Computed values

## YbV4O8 (space group P2_1/c, no. 14)
r2SCAN+U results
saturation magnetic polarisation J_s: 0.50 T
spin polarization at the Fermi level: 100 %

## Mn2TaGa (space group Fm-3m, no. 225)
DFT-r2SCAN results
saturation magnetic polarisation J_s: 1.01 T
spin polarization at the Fermi level: -6 %

## monoclinic europium orthosilicate
DFT-r2SCAN results
saturation magnetic polarisation J_s: 1.68 T
energy by which FM order is favored over the best competing order: 6 meV per magnetic atom
experiment: Eu2SiO4 (orthorhombic, Pnma): saturation moment per atom 1.71 μB (powder, 0 K)

## Zr4FePt (space group P4/mcc, no. 124)
DFT-r2SCAN results
saturation magnetic polarisation J_s: 0.16 T
spin polarization at the Fermi level: -31 %

## Y4PtInGe4 (space group C2/m, no. 12)
DFT-r2SCAN results
saturation magnetic polarisation J_s: 0.023 T
spin polarization at the Fermi level: 3 %

## NbNi8Pt3 (space group P3m1, no. 156)
DFT-r2SCAN results
saturation magnetic polarisation J_s: 0.37 T
spin polarization at the Fermi level: -34 %

## ZnSc2VO6 (space group P1, no. 1)
r2SCAN+U results
saturation magnetic polarisation J_s: 0.11 T

## Nb3Fe7CoAl (space group P3m1)
DFT-r2SCAN results
saturation magnetic polarisation J_s: 1.20 T
spin polarization at the Fermi level: 40 %

## ordered LaSn0.5Si0.5 (space group Amm2, no. 38)
DFT-r2SCAN results
saturation magnetic polarisation J_s: 0.015 T
spin polarization at the Fermi level: -9 %

## K4PtO4 (space group I4/m, no. 87)
DFT-r2SCAN results
saturation magnetic polarisation J_s: 0.14 T
spin polarization at the Fermi level: -100 %

## Co3Ir (space group Pnma, no. 62)
DFT-r2SCAN results
saturation magnetic polarisation J_s: 1.52 T
spin polarization at the Fermi level: -59 %

## Eu2P3N7 (space group P-421m)
DFT-r2SCAN results
saturation magnetic polarisation J_s: 0.99 T
spin polarization at the Fermi level: 100 %